Task: estimate the r²SCAN result for BaZn2O3 (space group Immm) (no spin).
Answer: density ρ 6.59 g/cm³ and crystal binding energy relative to isolated atoms 4.28 eV/atom

Task: estimate the r2SCAN+rVV10 result for Mg2KCsH2F4 (space group Pmmm).
Answer: density ρ 3.63 g/cm³, decomposition energy (negative if stable) 55 meV atom⁻¹ and crystal binding energy relative to isolated atoms 3.83 eV/atom

Q: What does r²SCAN give for MoPd3Si5 (space group P3m1)?
A: The density ρ is 6.347 g/cm³, the nearest-neighbor distance averaged over all atoms is 2.452 Å, the unit cell dimension a is 3.902 Å, the c is 11.02 Å and the average Pd-site bond length (8 nearest neighbors) is 2.534 Å.

Q: What does r²SCAN give for ScCdTeS (space group I4/mmm)?
A: The density ρ is 4.54 g/cm³, the decomposition energy (negative if stable) is 322 meV atom⁻¹, the crystal binding energy relative to isolated atoms is 3.64 eV/atom and the DOS at E_F is 0.31 per eV per atom.

Q: What does r²SCAN give for CuGeAsTe (space group R3m)?
A: The density ρ is 5.73 g/cm³, the decomposition energy (negative if stable) is 49 meV atom⁻¹, the crystal binding energy relative to isolated atoms is 3.28 eV/atom and the DOS at E_F is 0.25 per eV per atom.

Q: What does r2SCAN+rVV10 give for melt-quenched amorphous S52Ge28Se20 (remark: a learned potential made the glass)?
A: The density ρ is 3.05 g/cm³.

Q: What does r²SCAN give for Y2AsTe (space group R-3m)?
A: The density ρ is 5.853 g/cm³, the nearest-neighbor distance averaged over all atoms is 2.938 Å, the unit cell dimension a is 4.200 Å, the c is 21.20 Å and the average Y-site bond length (6 nearest neighbors) is 3.006 Å.

Task: estimate the r²SCAN result for MgMn3Ge2 (space group P4mm).
Answer: density ρ 5.50 g/cm³, decomposition energy (negative if stable) 37 meV atom⁻¹, crystal binding energy relative to isolated atoms 3.40 eV/atom and DOS at E_F 0.37 per eV per atom

Q: What does r2SCANh give for Nb8Ga7BiO32 (space group P1) (non-spin-polarized)?
A: The density ρ is 5.31 g/cm³.

Task: estimate the r²SCAN result for Ir4Ru2CrTi (space group P4/mmm).
Answer: density ρ 16.12 g/cm³, nearest-neighbor distance averaged over all atoms 2.657 Å, unit cell dimension a 5.390 Å, c 3.797 Å, mean Ir–neighbor distance (12 nearest neighbors) 2.692 Å and mean Ru–neighbor distance (12 nearest neighbors) 2.692 Å

Task: estimate the r²SCAN result for Co17Hf2 (space group R-3m).
Answer: density ρ 9.96 g/cm³, crystal binding energy relative to isolated atoms 4.95 eV/atom and DOS at E_F 0.68 per eV per atom

Task: estimate the r²SCAN result for BaPb (space group Cmcm).
Answer: density ρ 6.85 g/cm³, decomposition energy (negative if stable) -56 meV atom⁻¹, crystal binding energy relative to isolated atoms 3.22 eV/atom and DOS at E_F 0.28 per eV per atom

Q: What does r2SCAN+rVV10 give for melt-quenched amorphous La2O3-Al2O3 (44 mol% Al2O3, balance La2O3) (remark: a learned potential made the glass)?
A: The density ρ is 5.133 g/cm³, the Young's modulus is 86.715 GPa, the mean coordination of the cations is 5.596, the average bond length is 2.254 Å and the energy of formation ΔE_f is -3.515 eV/atom.

Q: What does r²SCAN give for Hf2PdO5 (space group C2)?
A: The density ρ is 9.55 g/cm³, the decomposition energy (negative if stable) is 62 meV atom⁻¹, the crystal binding energy relative to isolated atoms is 6.81 eV/atom and the DOS at E_F is 0.07 per eV per atom.

Q: What does r²SCAN give for In2PbO4 (space group Pnma)?
A: The density ρ is 8.74 g/cm³, the decomposition energy (negative if stable) is 51 meV atom⁻¹ and the crystal binding energy relative to isolated atoms is 4.32 eV/atom.

Q: What does r²SCAN give for Ni2PtCu5 (space group I4/mmm)?
A: The density ρ is 11.18 g/cm³, the nearest-neighbor distance averaged over all atoms is 2.495 Å, the unit cell dimension a is 3.624 Å, the c is 14.25 Å and the average Pt-site bond length (12 nearest neighbors) is 2.592 Å.

Task: estimate the r²SCAN result for CoZn3Se4 (space group P-4m2).
Answer: density ρ 5.30 g/cm³, decomposition energy (negative if stable) 4 meV atom⁻¹ and crystal binding energy relative to isolated atoms 3.12 eV/atom

Q: What does rev-vdW-DF2 give for Sr3Ba6Na4Rb2Te12 (space group P-3m1)?
A: The density ρ is 4.50 g/cm³ and the decomposition energy (negative if stable) is 46 meV atom⁻¹.

Q: What does r2SCAN+rVV10 give for InCu5Se4 (space group P1)?
A: The density ρ is 6.36 g/cm³, the decomposition energy (negative if stable) is 41 meV atom⁻¹ and the DOS at E_F is 0.06 per eV per atom.

Task: estimate the r²SCAN result for HfAgGe2O7 (space group C2).
Answer: density ρ 6.22 g/cm³

Q: What does r2SCAN+D4 give for Bi2Sc3N2 (space group R-3m)?
A: The density ρ is 7.42 g/cm³, the decomposition energy (negative if stable) is 89 meV atom⁻¹ and the DOS at E_F is 0.20 per eV per atom.

Task: estimate the r²SCAN result for Bi2HfSb (space group Cmc2_1).
Answer: density ρ 11.11 g/cm³, nearest-neighbor distance averaged over all atoms 3.031 Å, unit cell dimension a 4.086 Å, cell length b 10.75 Å, c 9.774 Å and mean Bi–neighbor distance (3 nearest neighbors) 3.091 Å

Task: estimate the HSE result for Fe8CuBa7As16O44 (space group Pm).
Answer: density ρ 4.57 g/cm³ and decomposition energy (negative if stable) 12 meV atom⁻¹

Q: What does r²SCAN give for MgPt4Hg3 (space group I4/mmm)?
A: The density ρ is 17.07 g/cm³, the decomposition energy (negative if stable) is 139 meV atom⁻¹, the crystal binding energy relative to isolated atoms is 3.47 eV/atom and the DOS at E_F is 0.26 per eV per atom.

Task: estimate the r²SCAN result for Nb2WV2 (space group R-3m).
Answer: density ρ 10.03 g/cm³, nearest-neighbor distance averaged over all atoms 2.691 Å, unit cell dimension a 4.436 Å, c 13.75 Å and average Nb-site bond length (8 nearest neighbors) 2.731 Å

Task: estimate the r²SCAN result for Ni3U3Sb4 (space group I-43d).
Answer: density ρ 10.9 g/cm³

Task: estimate the r2SCAN+rVV10 result for melt-quenched amorphous SnO2-Ga2O3-HfO2-SiO2 (11.1 mol% Ga2O3, 11.1 mol% HfO2 and 8.9 mol% SiO2, balance SnO2) (remark: a learned potential made the glass).
Answer: density ρ 6.30 g/cm³

Q: What does r²SCAN give for a random substitutional alloy of Ru0.067Zn0.933Se (space group F-43m)?
A: The density ρ is 5.38 g/cm³.

Q: What does r²SCAN give for NbWV6 (space group P4/mmm)?
A: The density ρ is 8.500 g/cm³, the nearest-neighbor distance averaged over all atoms is 2.635 Å, the unit cell dimension a is 4.314 Å, the c is 6.114 Å and the average Nb-site bond length (8 nearest neighbors) is 2.662 Å.

Q: What does r²SCAN give for AuSrSb (space group P-6m2)?
A: The density ρ is 7.937 g/cm³, the nearest-neighbor distance averaged over all atoms is 2.971 Å, the unit cell dimension a is 4.708 Å, the c is 13.29 Å and the average Sb-site bond length (3 nearest neighbors) is 2.720 Å.

Q: What does r²SCAN give for La3As2P (space group P-3m1)?
A: The density ρ is 5.667 g/cm³, the nearest-neighbor distance averaged over all atoms is 3.071 Å, the unit cell dimension a is 4.354 Å, the c is 10.67 Å and the average P-site bond length (6 nearest neighbors) is 3.051 Å.

Task: estimate the r²SCAN result for SrTh31 (space group Pm-3m).
Answer: density ρ 11.64 g/cm³, decomposition energy (negative if stable) 45 meV atom⁻¹, crystal binding energy relative to isolated atoms 5.75 eV/atom and DOS at E_F 1.22 per eV per atom